Calculated properties

Zn2Ga (P-6m2)
functional: DFT (r2SCAN)
cell volume (6 atoms): 93.00 Å³

3R-TaSe<sub>2</sub>
functional: rev-vdW-DF2
cell volume V (hexagonal axes, Z = 3): 198.0 Å³